Computed values

Compound  Symmetry  Functional  Extinction ratio of the wire grid at 193 nm [dB]  WGP transmittance at 193 nm [%]
huntite-type SmGa3(BO3)4  -  Meep, on r2SCAN with the gap of HSE06  -0.1  96
KBa11Ru3OsH24O3F  Pm  Meep, on r2SCAN with the gap of HSE06  49.9  28
tetragonal Na2AgPS4  I-4  Meep, on r2SCAN with the gap of HSE06  36.4  26
cubic Sr8Ni  Fm-3m  Meep, on r2SCAN  1.8  16
RhVO4  Cmcm  Meep, on r2SCAN with the gap of HSE06  33.8  22